Calculated properties

We ran r2SCAN meta-GGA on Ni1 Ru6 V5 in Immm and found that its energy above hull is 30 meV/atom, its cohesive energy is 5.75 eV/atom, its states at Fermi level is 0.81 per eV per atom, its unenhanced Sommerfeld coefficient is 22.8 mJ/(mol K²) and its density is 9.67 g/cm³.
We ran r2SCAN meta-GGA on Al3 Ba1 Mg9 in C2/m and found that its energy above hull is 15 meV/atom, its cohesive energy is 2.25 eV/atom, its states at Fermi level is 0.33 per eV per atom, its unenhanced Sommerfeld coefficient is 10.1 mJ/(mol K²) and its density is 2.42 g/cm³.
We ran r2SCAN meta-GGA on Ni10 Zr7 in Cmce and found that its energy above hull is 19 meV/atom, its cohesive energy is 5.51 eV/atom, its states at Fermi level is 0.70 per eV per atom, its unenhanced Sommerfeld coefficient is 27.9 mJ/(mol K²) and its density is 7.93 g/cm³.
We ran r2SCAN meta-GGA on Li1 N4 Ti3 in Cmmm and found that its energy above hull is 17 meV/atom, its cohesive energy is 6.07 eV/atom, its states at Fermi level is 0.18 per eV per atom, its unenhanced Sommerfeld coefficient is 3.36 mJ/(mol K²) and its density is 4.63 g/cm³.